Calculated properties

Rb4UO5 (space group I4) (temperature: 300) was studied in Boltzmann equation in PET-OMat, on a structure that the potential relaxed and DFT didn't, where its share of the lattice thermal conductivity that is tunnelling between modes at 300 K by the Boltzmann equation in a learned potential equals 9 %, its share of the heat-carrying phonons' scattering that is by four-phonon collisions at 300 K by the Boltzmann equation in a learned potential equals 12 % and its free path beyond which half of the heat is carried at 300 K by the Boltzmann equation in a learned potential equals 21.7 nm.

Within Boltzmann equation in PET-MAD, on a structure that the potential relaxed and DFT didn't, half-Heusler PdSbSc (space group F-43m) (temperature: 300) is found to have a share of the lattice thermal conductivity that is tunnelling between modes at 300 K by the Boltzmann equation in a learned potential of 1 %, a share of the heat-carrying phonons' scattering that is by four-phonon collisions at 300 K by the Boltzmann equation in a learned potential of 7 % and a free path beyond which half of the heat is carried at 300 K by the Boltzmann equation in a learned potential of 73.7 nm.

cobaltite (AsCoS) (temperature: 300) was studied in Boltzmann equation in PET-MAD, on a structure that the potential relaxed and DFT didn't, where its share of the lattice thermal conductivity that is tunnelling between modes at 300 K by the Boltzmann equation in a learned potential equals 0.0 %, its share of the heat-carrying phonons' scattering that is by four-phonon collisions at 300 K by the Boltzmann equation in a learned potential equals 4 % and its free path beyond which half of the heat is carried at 300 K by the Boltzmann equation in a learned potential equals 79.3 nm.

Within Boltzmann equation in PET-MAD, on a structure that the potential relaxed and DFT didn't, CsScTe3 (space group P2_1/c) (temperature: 300) is found to have a share of the lattice thermal conductivity that is tunnelling between modes at 300 K by the Boltzmann equation in a learned potential of 16 %, a share of the heat-carrying phonons' scattering that is by four-phonon collisions at 300 K by the Boltzmann equation in a learned potential of 12 % and a free path beyond which half of the heat is carried at 300 K by the Boltzmann equation in a learned potential of 9.5 nm.